Computed values

crystal	symmetry	system	method	remark	result
Mg4Ir2SnGe	P-6m2	-	r2SCAN meta-GGA	-	plasma frequency 4.85 eV; rms Fermi velocity 6.93 ×10⁵ m/s; resistivity times mean free path 16.6 ×10⁻¹⁶ Ω m²; lowest plasma frequency 1.89 eV; highest plasma frequency 5.79 eV; resistivity times mean free path along best axis 12.3 ×10⁻¹⁶ Ω m²
Ca2Au7Ga	P-4m2	-	r2SCAN meta-GGA	-	interband ε2 (0.5 eV) 110; interband ε2 (0.75 eV) 66; interband ε2 (1 eV) 35; interband ε2 (1.25 eV) 23; interband ε2 (1.5 eV) 17; interband ε2 (2 eV) 9.9
YInGe	Cmcm	-	r2SCAN meta-GGA	-	electrons per atom (filled shells, Y 4d) 2.1; band centre from the Fermi level (filled shells, Y 4d) -2.32 eV; electrons per atom (filled shells, In 5s) 1.1; band centre from the Fermi level (filled shells, In 5s) -5.82 eV; electrons per atom (filled shells, In 5p) 2.0; band centre from the Fermi level (filled shells, In 5p) -3.78 eV
Sr3CuNb2O9	C2/m	-	HSE06 hybrid DFT	-	theoretical band gap 3.92 eV
La2PdAg	P2_1/m	-	r2SCAN meta-GGA	-	reflectance (450 nm) 42 %; reflectance (550 nm) 45 %; reflectance (633 nm) 52 %; reflectance (650 nm) 53 %
BaSr2S3	P-3m1	n-type conduction	r2SCAN with spin–orbit coupling	-	highest power factor over relaxation time (300 K) 10 ×10¹⁰ W/(m K² s); highest power factor over relaxation time (600 K) 29 ×10¹⁰ W/(m K² s); highest power factor over relaxation time (900 K) 49 ×10¹⁰ W/(m K² s)
K3TeO3F3	R3	-	r2SCAN meta-GGA	-	electron mass (in the ab plane) 0.83 m_e; electron mass (along c) 0.76 m_e
AlSb	F-43m	-3% uniaxial strain along [111], other dimensions held	r2SCAN meta-GGA	-	mean distance to the nearest neighbour 2.632 Å; shortest distance from Sb to its first shell of neighbours 2.632 Å; longest distance from Sb to its first shell of neighbours 2.658 Å
Pt7Al	Fm-3m	-	PET-OMAD-S (machine-learned potential)	-	bulk modulus 249 GPa
Mo2S3Te	P-3m1	neutral Mo vacancy (V_Mo) (next to 6 S), 36-atom cell, from the pure elements	MACE-MPA-0+D3(BJ) (machine-learned potential)	doubtful	defect formation energy 5.48 eV
Zn4V2O9	P2_1	Si on the vanadium site (Si_V), site 2a at 0.36 0.19 0.52	r2SCAN with HSE06 band edges	-	transition level above valence band (0/-1) 0.93 eV; transition level below conduction band (0/-1) 3.06 eV
InAl3As2Sb2	P3m1	-	PET-MAD-S 1.6 (machine-learned potential)	-	shear modulus (Hill average) 29.15 GPa; Young's modulus (Hill average) 74.72 GPa; elastic constant C11 95.58 GPa; elastic constant C12 39.48 GPa; elastic constant C13 30.66 GPa; elastic constant C33 122.0 GPa
Li2PbF6	P-31m	-	DFT-LDA	-	lowest optical phonon at the zone centre (negative if imaginary) 125.0 cm⁻¹
Cs2HfF6	P-3m1	-	DFT (PBEsol)	-	lowest optical phonon at the zone centre (negative if imaginary) 52.41 cm⁻¹
Rb2Zn3PuF12	R-3m	-	r2SCAN meta-GGA	-	magnetisation 0.17 T
orthorhombic Si2N2O	Cmc2_1	Zn hopping between interstitial positions, +2 charge state	HSE06 hybrid DFT	-	migration barrier (along [0 0 1]) 0.60 eV